DFT results

Q: What does PBEsol+DMFT give for tetragonal Ni2Cu(001) (I41/amd, no. 141) (10.5-Å-thick slab)?
A: The electronic heat capacity coefficient γ is 49.17 mJ/(mol K²).

Task: estimate the PBEsol+DMFT result for cubic TiFeNiAl (F-43m, no. 216) (+4.5% (001) biaxial strain).
Answer: electronic heat capacity coefficient γ 10.952 mJ/(mol K²)

Q: What does PBEsol+DMFT give for the (100) surface of RuIr2Co (I4/mmm) (7.5 Å film)?
A: The electronic heat capacity coefficient γ is 23.284 mJ/(mol K²).

Q: What does PBEsol+DMFT give for tetragonal Zr3FeRh2 (P4/mmm, no. 123)?
A: The electronic heat capacity coefficient γ is 20.790 mJ/(mol K²).

Task: estimate the PBEsol+DMFT result for orthorhombic CoPtNiSi3 (Pmm2, no. 25).
Answer: electronic heat capacity coefficient γ 8.724 mJ/(mol K²)

Task: estimate the PBEsol+DMFT result for Hf2MoIn (P4/mmm).
Answer: electronic heat capacity coefficient γ 5.668 mJ/(mol K²)

Q: What does PBEsol+DMFT give for monoclinic NiAl2Se4 (C2/m, no. 12) (lattice parameters set to NiCo2Se4 values)?
A: The electronic heat capacity coefficient γ is 9.898 mJ/(mol K²).

Task: estimate the PBEsol+DMFT result for cubic Fe9Se8 (Fm-3m, no. 225).
Answer: electronic heat capacity coefficient γ 546.7 mJ/(mol K²)

Task: estimate the PBEsol+DMFT result for the (10-10) surface of CoV (P63/mmc) (4.1 Å film).
Answer: electronic heat capacity coefficient γ 12.754 mJ/(mol K²)

Q: What does PBEsol+DMFT give for orthorhombic RhPd3 (Pmmn, no. 59)?
A: The electronic heat capacity coefficient γ is 32.072 mJ/(mol K²).

Q: What does PBEsol+DMFT give for YRu2Hg3 (P6/mmm)?
A: The electronic heat capacity coefficient γ is 35.076 mJ/(mol K²).

Task: estimate the PBEsol+DMFT result for monoclinic FeNi2Te4 (C2/m, no. 12) (at 5 gigapascals).
Answer: electronic heat capacity coefficient γ 18.473 mJ/(mol K²)

Q: What does PBEsol+DMFT give for tetragonal VHfCN (P4/nmm, no. 129)?
A: The electronic heat capacity coefficient γ is 4.960 mJ/(mol K²).

Task: estimate the PBEsol+DMFT result for rhombohedral Ti2N (R-3m, no. 166).
Answer: electronic heat capacity coefficient γ 7.647 mJ/(mol K²)

Task: estimate the PBEsol+DMFT result for monoclinic PdCuTe4 (P2/m, no. 10).
Answer: electronic heat capacity coefficient γ 7.656 mJ/(mol K²)

Task: estimate the PBEsol+DMFT result for orthorhombic IrNiPd4 (Amm2, no. 38) (-0.75% (001) biaxial strain).
Answer: electronic heat capacity coefficient γ 21.288 mJ/(mol K²)

Q: What does PBEsol+DMFT give for HfNbW2Si2 (Amm2)?
A: The electronic heat capacity coefficient γ is 5.676 mJ/(mol K²).

Q: What does PBEsol+DMFT give for Fe6In2Sn3Pb (Imm2) (remark: not the ground state)?
A: The electronic heat capacity coefficient γ is 434.3 mJ/(mol K²).

Task: estimate the PBEsol+DMFT result for the (110) surface of Zr5Fe4Rh (P4/mmm) (4.5 Å film).
Answer: electronic heat capacity coefficient γ 83.29 mJ/(mol K²)

Task: estimate the PBEsol+DMFT result for tetragonal Ta2Co (I4/mcm, no. 140).
Answer: electronic heat capacity coefficient γ 5.736 mJ/(mol K²)

Task: estimate the PBEsol+DMFT result for orthorhombic Rh4Co2Al3Pt3 (Cmmm, no. 65) (periodic 1/1 multilayer).
Answer: electronic heat capacity coefficient γ 84.25 mJ/(mol K²)

Q: What does PBEsol+DMFT give for hexagonal NbAl (P63/mmc, no. 194)?
A: The electronic heat capacity coefficient γ is 3.178 mJ/(mol K²).

Q: What does PBEsol+DMFT give for tetragonal VW3 (I4/mmm, no. 139)?
A: The electronic heat capacity coefficient γ is 4.236 mJ/(mol K²).

Q: What does PBEsol+DMFT give for Heusler TiCo2Al?
A: The electronic heat capacity coefficient γ is 18.528 mJ/(mol K²).

Q: What does PBEsol+DMFT give for tetragonal TaRh (P4/nmm, no. 129)?
A: The electronic heat capacity coefficient γ is 4.246 mJ/(mol K²).

Task: estimate the PBEsol+DMFT result for tetragonal MgNi2In (P4/mmm, no. 123).
Answer: electronic heat capacity coefficient γ 6.308 mJ/(mol K²)

Q: What does PBEsol+DMFT give for monoclinic Ga2V2O7(010) (C2/m, no. 12) (8.5-Å-thick slab)?
A: The electronic heat capacity coefficient γ is 63.97 mJ/(mol K²).

Q: What does PBEsol+DMFT give for hexagonal RuGeSi (P-62m, no. 189)?
A: The electronic heat capacity coefficient γ is 4.650 mJ/(mol K²).

Task: estimate the PBEsol+DMFT result for orthorhombic GdCoPbSi2 (Fmm2, no. 42).
Answer: electronic heat capacity coefficient γ 3.815 mJ/(mol K²)

Q: What does PBEsol+DMFT give for MoN (F-43m)?
A: The electronic heat capacity coefficient γ is 7.762 mJ/(mol K²).

Q: What does PBEsol+DMFT give for tetragonal Nb3Te2 (I4/mmm, no. 139)?
A: The electronic heat capacity coefficient γ is 5.925 mJ/(mol K²).

Q: What does PBEsol+DMFT give for hexagonal Ag2CoSn (P63/mmc, no. 194)?
A: The electronic heat capacity coefficient γ is 14.436 mJ/(mol K²).